1. NaTmF4 (P3): r²SCAN volume of the conventional unit cell 206.5 Å³, number of formula units Z 3, volume per atom 11.47 Å³
2. titanium tin sulfide (TiSnS4) (Imma, no. 74): PET-MAD-S 1.6 (machine-learned potential) cell volume 524.4 Å³, number of formula units Z 4
3. Cu2PtNiAl4 (Fmm2): MACE-MPA-0 (machine-learned potential) unit cell volume (64 atoms) 843.1 Å³
4. tin zinc oxide (Sn2ZnO3) (C2/m, no. 12): BEEF-vdW cell volume 434.8 Å³, number of formula units Z 4, volume per atom 18.12 Å³
5. scandium titanium nitride (Sc2Ti2N3) (C2/m, no. 12): r²SCAN cell volume V 167.9 Å³, number of formula units Z 2
6. CaAu2O4 (I41/a): MACE-MPA-0 (machine-learned potential) volume of the unit cell 380.3 Å³, number of formula units Z 4
7. ordered MgBe2Se0.5S2.5 (P1, no. 1): optB86b-vdW cell volume V 208.4 Å³, number of atoms in the cell 12
8. TiV3 (Cmcm): PBEsol unit-cell volume (16 atoms) 221.2 Å³
9. scandium gallium nitride (ScGaN2) (P4/mmm, no. 123): r²SCAN unit cell volume 42.38 Å³, number of formula units Z 1
10. hafnium tungsten oxide (Hf3WO8) (C222, no. 21): r²SCAN volume of the unit cell 324.8 Å³, number of atoms in the cell 24
11. Ir-Ag-Cu compound IrAgCu2 (Pmm2, no. 25): PET-OMAD-S (machine-learned potential) unit cell volume (Z = 1) 54.11 Å³
12. ordered In0.25Ga0.5Al0.25As (I-42m, no. 121): r²SCAN volume of the unit cell (16 atoms) 385.7 Å³
13. thallium rubidium potassium chloride (TlRbK2Cl4) (P2/m, no. 10): HSE06 cell volume V 270.1 Å³, number of atoms in the cell 8, volume per atom 33.76 Å³
14. CdThF6 (Fm-3m): PBEsol unit cell volume (Z = 4) 701.3 Å³
15. Mg-Pt-Sn compound MgPtSn (F-43m, no. 216): LDA cell volume (Z = 4) 242.3 Å³, volume per atom 20.19 Å³
16. Mo-Cr compound Mo4Cr5 (I4/mmm, no. 139): PBEsol cell volume (Z = 2) 236.3 Å³